formula & symmetry & theory & remark & net magnetic moment [μB per formula unit] \\
\hline
YCl2 & #12 & r²SCAN+D4 & the magnetic order is undecided & 0.21 \\
CoI2 & Pna21 & r²SCAN+U+rVV10 & - & 0.00 \\
VTa3C4 & #166 & r²SCAN & - & 0.00 \\
TiHf2N3 & #164 & r²SCAN & - & 0.00 \\
NdSF & #67 & r²SCAN & - & 0.00 \\
InBi2O2S2Cl & #107 & r²SCAN+rVV10 & - & 0.00 \\
Pt2Te3 & #166 & rev-vdW-DF2 & - & 0.00 \\
ScCuOS & #129 & PBEsol & - & 0.00 \\
CuY2LiSe4 & #31 & r²SCAN & - & 0.00 \\
SnPbO2 & #51 & r²SCAN+rVV10 & - & 0.00 \\
NbTiO4 & #18 & r²SCAN & - & 1.00 \\
Mo3WSe8 & #194 & HSE06+D3 & - & 0.00 \\